DFT results

Calculations on In$_3$GaS$_4$ (P2$_1$/m) with r²SCAN+rVV10 yield a net magnetic moment of 0.00 μB/formula unit. With r²SCAN+rVV10, we obtain for Zn$_4$PF$_5$ (P$\bar{4}$m2) a total magnetic moment of 0.00 μB per formula unit. Calculations on Ba$_2$NiN$_2$ (Fmmm) with HSE06 yield a magnetic moment of 0.00 μB/formula unit. With r2SCAN, we obtain for Hf$_2$CuGa$_3$ (Cm) a net moment of 0.00 μB/formula unit. With r2SCAN, we obtain for KFeIrP$_2$ (I$\bar{4}$m2) a total spin moment of 0.00 μB/formula unit. Calculations on K$_2$SrO$_2$ (Pbcn) with HSE06 yield a total magnetic moment per formula unit of 0.00 μB. Calculations on Rb$_2$AuSb (Cmcm) with r²SCAN+rVV10 yield a magnetic moment of 0.00 μB per formula unit. With r²SCAN+U, we obtain for Ba$_3$Cr$_2$O$_8$ (Cc) a magnetic moment of 2.00 μB/formula unit. With r2SCAN, we obtain for Pu2C3-type Y$_2$C$_3$ a magnetic moment of 0.00 μB per formula unit. Calculations on Fe$_5$Co$_2$Sn (I4/mmm) with PBEsol (remark: another spin order may be lower) yield a magnetic moment per formula unit of 15.17 μB. With r2SCAN, we obtain for SrPd$_2$Ga$_5$ (Immm) a total magnetic moment per formula unit of 0.00 μB. Calculations on YV$_2$Pd$_9$ (P4/mmm) with r2SCAN yield a total magnetic moment of 0.00 μB per formula unit. Calculations on Zr$_{19}$MoSb$_{12}$N$_3$Te (P312) with r2SCAN yield a magnetic moment per formula unit of 0.00 μB. Calculations on TaCr$_2$MnO$_8$ (Cm) with N12 (remark: another spin order may be lower) yield a total spin moment per formula unit of 8.00 μB. Calculations on Sr$_2$SiS$_4$ (P2$_1$) with r²SCAN+rVV10 yield a total spin moment of 0.00 μB per formula unit. With HSEsol, we obtain for Ba$_{15}$Zr$_4$Ti$_{12}$SnO$_{48}$ (Cm) a total magnetic moment per formula unit of 0.00 μB. With r2SCAN, we obtain for Sr$_2$PbSi$_2$ (Cmmm) a total spin moment per formula unit of 0.00 μB. With r²SCAN+U, we obtain for BaSr$_3$MnO$_5$ (Pmmn) a magnetic moment per formula unit of 0.00 μB. With r2SCAN, we obtain for YNi$_2$Pt$_3$ (Cmmm) (remark: another spin order may be lower) a magnetic moment of 1.47 μB per formula unit. With r²SCAN+rVV10, we obtain for CaMgCd$_4$Sb$_4$ (P$\bar{3}$m1) a magnetic moment of 0.00 μB/formula unit. With vdW-DF-cx, we obtain for corundum V2O3 (R-3c) (remark: other calculations of this phase find no net moment) a net moment of 2.11 μB/formula unit. Calculations on Ba$_2$YAgO$_4$ (P4/mmm) with r2SCAN yield a net magnetic moment of 0.00 μB per formula unit. Calculations on MgB$_{12}$H$_{12}$ (R$\bar{3}$) with r2SCAN yield a net magnetic moment of 0.00 μB/formula unit. Calculations on RbNa$_3$Th$_2$P$_4$ (P$\bar{3}$m1) with r²SCAN+rVV10 yield a magnetic moment of 0.00 μB/formula unit.